Computed values

full matrix elements in PBEsol, on HSE06's bands run on tetragonal BeCd4Te5 [I-4] finished: hole mobility from full matrix elements = 110 cm²/(V s)